lanthanum silver oxide LaAgO3 (Pbcm), temp. 600 K by r2SCAN meta-GGA => median free path (heat carriers) 31 nm, median speed (heat carriers) 2.6 km/s, median lifetime (heat carriers) 10 ps
Ga2Al2GeO8 (C2/m), temp. 600 K by r2SCAN meta-GGA => median free path (heat carriers) 23 nm, median speed (heat carriers) 4.1 km/s, median lifetime (heat carriers) 4.9 ps
magnesium mercury zinc sulfide Mg2HgZnS4 (I-42m), temp. 300 K by r2SCAN meta-GGA => median free path (heat carriers) 49 nm, median speed (heat carriers) 2.2 km/s, median lifetime (heat carriers) 24 ps
Ba3Mn2S7 (I4/mmm), at 300 K by r2SCAN meta-GGA => median free path (heat carriers) 4.3 nm, median speed (heat carriers) 1.9 km/s, median lifetime (heat carriers) 2.5 ps
barium gallium aluminum sulfide BaGaAlS4 (P4/nbm), temp. 300 K by r2SCAN+rVV10 => median free path (heat carriers) 17 nm, median speed (heat carriers) 2.4 km/s, median lifetime (heat carriers) 8.3 ps
In2O(PO4) (P-1), temp. 600 K by r2SCAN meta-GGA => median free path (heat carriers) 15 nm, median speed (heat carriers) 2.7 km/s, median lifetime (heat carriers) 5.2 ps
cobalt iron chromium oxide CoFeCrO4 (Imma), temp. 600 K by r2SCAN+U => median free path (heat carriers) 59 nm, median speed (heat carriers) 3.8 km/s, median lifetime (heat carriers) 13 ps
antifluorite potassium telluride, temp. 300 K by r2SCAN+rVV10 => median free path (heat carriers) 25 nm, median speed (heat carriers) 1.6 km/s, median lifetime (heat carriers) 13 ps
magnesium iron fluoride MgFeF6 (P-1), temp. 300 K by r2SCAN+U => median free path (heat carriers) 12 nm, median speed (heat carriers) 2.9 km/s, median lifetime (heat carriers) 4.0 ps
NASICON-type MnTi4(PO4)6, temp. 300 K by r2SCAN+U => median free path (heat carriers) 3.9 nm, median speed (heat carriers) 2.7 km/s, median lifetime (heat carriers) 1.4 ps
ZnHfN2 (P3m1), at 600 K by r2SCAN meta-GGA => median free path (heat carriers) 13 nm, median speed (heat carriers) 3.0 km/s, median lifetime (heat carriers) 3.7 ps
CoCrSbO6 (P42nm), temp. 300 K by r2SCAN+U => median free path (heat carriers) 64 nm, median speed (heat carriers) 4.0 km/s, median lifetime (heat carriers) 13 ps
CaAlGeF (P4/nmm), temp. 600 K by r2SCAN meta-GGA => median free path (heat carriers) 4.6 nm, median speed (heat carriers) 2.6 km/s, median lifetime (heat carriers) 1.9 ps
calcium beryllium nitride CaBe2N2 (I4/mcm), temp. 600 K by r2SCAN meta-GGA => median free path (heat carriers) 4.3 nm, median speed (heat carriers) 5.0 km/s, median lifetime (heat carriers) 1.1 ps
HgZnSe2 (Pmn21), at 300 K by r2SCAN+rVV10 => median free path (heat carriers) 7.6 nm, median speed (heat carriers) 1.4 km/s, median lifetime (heat carriers) 4.1 ps
Pr3Si2O7Cl3 (P21), at 600 K by r2SCAN meta-GGA => median free path (heat carriers) 8.7 nm, median speed (heat carriers) 2.8 km/s, median lifetime (heat carriers) 3.3 ps
Zn2MnSbO6 (P1), at 600 K by r2SCAN+U => median free path (heat carriers) 18 nm, median speed (heat carriers) 3.3 km/s, median lifetime (heat carriers) 5.2 ps
Ba2WO3F4 (Cc), temp. 300 K by r2SCAN meta-GGA => median free path (heat carriers) 9.7 nm, median speed (heat carriers) 2.1 km/s, median lifetime (heat carriers) 4.8 ps
CuCrHfS4 (Imma), at 300 K by r2SCAN meta-GGA => median free path (heat carriers) 130 nm, median speed (heat carriers) 2.5 km/s, median lifetime (heat carriers) 48 ps
Y3AgGeS7 (P63), temp. 600 K by r2SCAN meta-GGA => median free path (heat carriers) 6.9 nm, median speed (heat carriers) 2.3 km/s, median lifetime (heat carriers) 3.3 ps
calcium bismuth manganese oxide CaBi2MnO6 (R3), temp. 300 K by r2SCAN+U => median free path (heat carriers) 16 nm, median speed (heat carriers) 2.2 km/s, median lifetime (heat carriers) 5.9 ps
inverse spinel NFO (Imma), temp. 600 K by r2SCAN+U => median free path (heat carriers) 67 nm, median speed (heat carriers) 3.9 km/s, median lifetime (heat carriers) 14 ps
barium gallium fluoride BaGaF5 (P212121), temp. 300 K by r2SCAN meta-GGA => median free path (heat carriers) 9.5 nm, median speed (heat carriers) 2.1 km/s, median lifetime (heat carriers) 4.0 ps
Cu2CdSiSe3S (Cm), temp. 300 K by r2SCAN meta-GGA => median free path (heat carriers) 140 nm, median speed (heat carriers) 2.2 km/s, median lifetime (heat carriers) 51 ps